Computed values

According to r2SCAN meta-GGA, LaPd<sub>6</sub>Au<sub>5</sub> [Immm] has a distance to the convex hull of 36 meV per atom, a cohesive energy (E<sub>coh</sub>) of 4.16 eV/atom, a density of states at the Fermi energy of 0.24 per eV per atom, a bare linear specific-heat coefficient γ<sub>b</sub> of 6.7 mJ/(mol K²), a density of 14.11 g/cm³ and a spin-orbit-corrected formation energy per atom of -0.354 eV/atom.
At the r2SCAN meta-GGA level, Sr<sub>4</sub>Pd<sub>3</sub>Ag [Pmm2] shows a distance to the convex hull of 0.0 meV per atom, a cohesive energy (E<sub>coh</sub>) of 3.33 eV/atom, a density of states at the Fermi energy of 0.35 per eV per atom, a bare linear specific-heat coefficient γ<sub>b</sub> of 6.64 mJ/(mol K²) and a density of 5.73 g/cm³.
According to r2SCAN meta-GGA, La<sub>2</sub>MgPd<sub>4</sub>P<sub>3</sub> [P-4m2] has a distance to the convex hull of 114 meV per atom, a cohesive energy (E<sub>coh</sub>) of 4.65 eV/atom, a density of states at the Fermi energy of 0.46 per eV per atom, a bare linear specific-heat coefficient γ<sub>b</sub> of 10.9 mJ/(mol K²) and a density of 7.37 g/cm³.
According to r2SCAN meta-GGA, Fe<sub>5</sub>Si [C2/m] has a distance to the convex hull of 36 meV per atom, a cohesive energy (E<sub>coh</sub>) of 4.79 eV/atom, a density of states at the Fermi energy of 0.47 per eV per atom, a bare linear specific-heat coefficient γ<sub>b</sub> of 6.66 mJ/(mol K²) and a density of 7.37 g/cm³.